SevenNet-0 (machine-learned potential) run on Ga4Al2P3As3 [P-4m2, tetragonal] finished: unit-cell volume (Z = 1) = 265.8 Å³
r2SCAN run on Mg5Zn6 [Cmmm, orthorhombic] finished: unit-cell volume = 383.0 Å³, number of atoms in the cell = 22
r2SCAN run on Sc4Ru2CuAl [R-3m, rhombohedral] finished: unit-cell volume (hexagonal axes) = 411.1 Å³, number of formula units Z = 3
EAM (force field) run on CoPdNi [C2/m, monoclinic] finished: unit-cell volume = 150.1 Å³, number of formula units Z = 4
r2SCAN+rVV10 run on AgAlGeTe4 [I-4, tetragonal] finished: unit-cell volume = 432.9 Å³, number of formula units Z = 2
r2SCAN run on LaNiSi [I4_1md, tetragonal] finished: unit-cell volume = 245.1 Å³, number of atoms in the cell = 12, volume per atom = 20.43 Å³
rigid-ion Morse (force field) run on Sc2ZnO4 [R3m, rhombohedral] finished: unit-cell volume (hexagonal axes, Z = 3) = 260.3 Å³
r2SCAN run on Hg2SeTe [I-42d, tetragonal] finished: unit-cell volume = 518.6 Å³, number of formula units Z = 4
PET-OMat-S (machine-learned potential) run on Mg2VO3 [C2/m, monoclinic] (remark: doubtful) finished: unit-cell volume (Z = 2) = 121.2 Å³
r2SCAN+rVV10 run on CsGaI4 [I-42m] finished: unit-cell volume = 598.3 Å³, number of atoms in the cell = 12, volume per atom = 49.86 Å³
HSE12s run on PdCu2Sn2 [P-6m2, hexagonal] finished: unit-cell volume = 90.98 Å³, number of formula units Z = 1
PBEsol run on defect chalcopyrite cadmium thiogallate [I-4, tetragonal] finished: unit-cell volume (Z = 2) = 310.5 Å³, volume per atom = 22.18 Å³
HSEsol run on Sr3Bi2 (tristrontium dibismuthide) [P-3m1, trigonal] finished: unit-cell volume = 196.4 Å³, number of atoms in the cell = 5
LDA run on Pt2Ag3 [I4/mmm] finished: unit-cell volume = 154.6 Å³, number of atoms in the cell = 10, volume per atom = 15.46 Å³
PBEsol run on CuInTe2 (copper indium telluride) [R3m, rhombohedral] finished: unit-cell volume (hexagonal axes, 12 atoms) = 353.8 Å³
rev-vdW-DF2 run on SnGeTe2 [Pmn2_1, orthorhombic] finished: unit-cell volume = 239.9 Å³, number of formula units Z = 2
r2SCAN run on LaPd2Zn [Pnma] finished: unit-cell volume = 311.8 Å³, number of formula units Z = 4, volume per atom = 19.49 Å³
r2SCAN+rVV10 run on Cu4Mn13Al11Te32 [P-4, tetragonal] finished: unit-cell volume = 1799 Å³, number of atoms in the cell = 60
LAK run on bowieite (rhodium(III) sulfide) finished: unit-cell volume = 332.8 Å³, number of atoms in the cell = 20
r2SCAN run on Pd3Zn2O8 [C2/m] finished: unit-cell volume (Z = 2) = 292.4 Å³
r2SCAN run on NbMo3C2N2 [P-3m1] finished: unit-cell volume = 83.51 Å³, number of formula units Z = 1
r2SCAN run on Heusler-type trimanganese silicide finished: unit-cell volume (Z = 4) = 179.8 Å³, volume per atom = 11.24 Å³
MACE-MPA-0 (machine-learned potential) run on Ta3Nb3C4N2 [Pm] finished: unit-cell volume = 144.3 Å³, number of formula units Z = 1
SevenNet-l3i5 (machine-learned potential) run on L12 TiCo3 finished: unit-cell volume (Z = 1) = 46.75 Å³, volume per atom = 11.69 Å³
rVV10 run on HfSeTe [P-3m1, trigonal] finished: unit-cell volume = 170.2 Å³, number of formula units Z = 2
r2SCAN run on Ta4Rh13Pt3 [P4/mmm, tetragonal] finished: unit-cell volume (40 atoms) = 581.2 Å³
r2SCAN+rVV10 run on NaIn2AlCl6 [P-3m1] finished: unit-cell volume = 269.5 Å³, number of atoms in the cell = 10
PET-MAD-S 1.6 (machine-learned potential) run on pyrite-type titanium dioxide finished: unit-cell volume = 114.6 Å³, number of atoms in the cell = 12
PBEsol run on GdYSc2O6 [Pmn21] finished: unit-cell volume = 243.5 Å³, number of formula units Z = 2
MS2 run on SiGe [P-6m2] finished: unit-cell volume = 85.50 Å³, number of formula units Z = 2, volume per atom = 21.37 Å³
rVV10 run on V2TiWS8 [Pmm2, orthorhombic] finished: unit-cell volume = 221.8 Å³, number of formula units Z = 1
PET-OMat-S (machine-learned potential) run on Sr2Rh2Pd [Immm, orthorhombic] finished: unit-cell volume (Z = 2) = 232.9 Å³